Calculated properties

Within r²SCAN, Ti5Pd6Al in Immm is found to have a g(EF) of 0.78 per eV per atom.

Within r2SCAN+rVV10, As1 K2 Tl1 in Pbcm, #57 is found to have a g(EF) of 0.15 per eV per atom.

Within r²SCAN, Au1 Ge2 Y2 in P4/mbm, #127 is found to have a g(EF) of 0.44 per eV per atom.

Within r²SCAN, Am2 Br1 O2 in C2/m, #12 is found to have a g(EF) of 0.52 per eV per atom.